AgSnSb (F-43m)
functional: DFT-PBEsol
min. optical phonon freq. at Γ (imag. as negative): 77.15 cm⁻¹
isotropically averaged linear thermal expansion coefficient (TEC) at room temperature: 17.76 ppm/K
Grüneisen γ(300 K): 2.266
Cp at room temperature: 76.23 J/(mol K)
entropy at 298.15 K: 148.08 J/(mol K)

ZrMnSi (Pnma, orthorhombic)
functional: DFT-r2SCAN
vibrational contribution to the entropy at 50 K: 3.0 J/(mol K)
vibrational contribution to the entropy at 100 K: 17.7 J/(mol K)
vibrational contribution to the entropy at 200 K: 50.4 J/(mol K)
vibrational contribution to the entropy at 298 K: 75.6 J/(mol K)
vibrational contribution to the entropy at 600 K: 124.8 J/(mol K)
vibrational contribution to the entropy at 1000 K: 162.3 J/(mol K)